Ag2HgGeSe2S2 (C2)
functional: r²SCAN
r2SCAN gap without the coupling: 0.54 eV

monoclinic Ir4Co3Fe2 (C2/m)
functional: r²SCAN
sizes of spin moments (with spin-orbit coupling, Fe): 3.15 μB
net spin moment (with spin-orbit coupling): 12.44 μB per formula unit

cubic Li3SO4F (P-43m)
functional: B3LYP
calculated smallest direct gap: 9.521 eV

triclinic Ac2Ge2O7 (P-1)
functional: HSE06
calculated least direct gap: 5.22 eV
calculated band gap with spin-orbit coupling: 5.11 eV

BaZn(CO3)F2 (P63/m)
functional: r²SCAN
formation energy: -2.57 eV per atom

trigonal W3RbCl9 (P-3)
functional: r2SCAN+U
mean phonon frequency (Rb): 52 cm-1
mean phonon frequency (W): 127 cm-1
mean phonon frequency (Cl): 203 cm-1

orthorhombic Cr2SiO4 (chromium(II) orthosilicate) (Fddd), (010) surface, outermost layer CrO2, subsurface Si
functional: r2SCAN+U
surface energy: 0.96 J/m²

orthorhombic Zr3P (Pnma)
functional: r²SCAN
interband ε2 (0.5 eV): 54
interband ε2 (0.75 eV): 41
interband ε2 (1 eV): 34
interband ε2 (1.25 eV): 33
interband ε2 (1.5 eV): 29
interband ε2 (2 eV): 23

Lu2MgGe2 (P4/mbm)
functional: r²SCAN
unscreened plasma energy of free electrons: 2.95 eV
least unscreened plasma energy over polarisations: 2.60 eV
lowest plasmon: 15.44 eV
sunlight absorbed by an opaque piece: 52 %
daylight through a 10 nm film: 21 %
width of hyperbolic range: 0.00 eV

monoclinic CdHgO2 (C2/m), Hg-on-Cd antisite defect (Hg(Cd)), in equilibrium with the phases into which the crystal would decompose
functional: r2SCAN with HSE06 band edges
remark: The perfect crystal gains by a distortion that a defect or a carrier set off in another calculation, so it is probably unstable at 0 K, and these numbers are for the undistorted form
formation energy with Fermi level in mid gap: 0.63 eV

FeGe (C2/m)
functional: r²SCAN
mean Bader basin volume (Fe): 11.4 Å³
mean Bader basin volume (Ge): 16.9 Å³

hexagonal Pd6TiHf (P6_3/mmc), N interstitial (N(i))
functional: r²SCAN
binding energy of one added N atom: -0.93 eV
volume that one added N atom takes up: 9.6 Å³
change of the cell's net moment with one N atom added: 0.00 μB

orthorhombic SnSiC2 (Pmm2)
functional: MS2
volume: 14.8 Å³ per atom

monoclinic PaMgNa2S4 (P2/m)
functional: r²SCAN
formation energy: -1.70 eV per atom

rhombohedral BTe (R-3m)
functional: vdW-DF-cx
formation energy: 0.17 eV per atom

monoclinic Li6NICl2 (C2/m)
functional: r²SCAN
electrons per atom (filled shells, N 2p): 5.0
band centre from the valence band top (filled shells, N 2p): -0.25 eV
electrons per atom (filled shells, I 5p): 5.6
band centre from the valence band top (filled shells, I 5p): -2.62 eV
electrons per atom (filled shells, Cl 3p): 5.7
band centre from the valence band top (filled shells, Cl 3p): -4.18 eV

monoclinic RbInP2O7 (rubidium indium pyrophosphate) (P2_1/c)
functional: r²SCAN
formation energy: -2.39 eV per atom

tetragonal Ir2PuSi2 (P4/nmm)
functional: r²SCAN
bulk modulus: 188 GPa

CdZn2S3 (P31m)
functional: PBEsol
remark: without LO-TO splitting
highest zone-center phonon: 333 cm⁻¹

triclinic Mn4MgCuO8 (P1)
functional: r2SCAN+U
formation energy: -1.97 eV per atom

CuAl0.75B0.25Se2 (I-42d), randomly mixed alloy
functional: HSE06
calculated band gap: 2.35 eV

MgHfN2 (I41/amd)
functional: HSE06 + SOC
undoped carriers of each sign (900 K): 9.2e+14 per cm³

orthorhombic Ga4AsSb3 (Pmm2)
functional: LDA
volume: 26.4 Å³ per atom

Cu2ZnSnTe3Se (Cm), at 300 K
functional: r2SCAN+rVV10
lattice thermal conductivity within one 100 nm grain (a): 4.0 W/(m K)
lattice thermal conductivity within one 100 nm grain (b): 3.9 W/(m K)
lattice thermal conductivity within one 100 nm grain (c): 3.5 W/(m K)

HgIn4As4Se (R3m), at 300 K
functional: r2SCAN+rVV10
median speed (heat carriers along the best direction): 1.4 km/s
median lifetime (heat carriers along the best direction): 16 ps

m-hafnium dioxide, F substitutional on O neighboring a La substitutional on Hf (F(O)–La(Hf))
functional: HSE06
remark: the host may rearrange around F_O–La_Hf(+2); the host may rearrange around La_Hf(+1)
binding energy (positive if they attract) (F_O(+1) + La_Hf(+1) → F_O–La_Hf(+2)): 0.20 eV

monoclinic ZrSe3 (zirconium triselenide) (P2_1/m), Br substitutional on Se (Br(Se)), site 2e at 0.74 0.25 0.45
functional: r2SCAN+rVV10 with HSE06 band edges
remark: further charges may be stable
transition level above valence band (+1/0): 1.00 eV
transition level below conduction band (+1/0): 0.04 eV

YRhGe3 (I4mm)
functional: r²SCAN
shear modulus: 40.1 GPa
Young's modulus: 107 GPa
Poisson ratio: 0.34
density: 7.21 g/cm³
hydrostatic bulk modulus: 110 GPa
universal anisotropy index: 0.05

orthorhombic AlVTi2 (Cmcm)
functional: r²SCAN
volume: 16.1 Å³ per atom

NaCuMnSe2S (Cmcm)
functional: r²SCAN
formation energy: -0.74 eV per atom

Sc2PdGa8 (P4/mmm)
functional: r²SCAN
electrons per atom (filled shells, Ga 4p): 2.1
band centre from the Fermi level (filled shells, Ga 4p): -3.96 eV

P-6m2 TaN(10-11) on Cmcm BaCu4S3(010)
functional: r2SCAN+rVV10
shortest distance across: 2.06 Å
interface dipole: 1.83 eV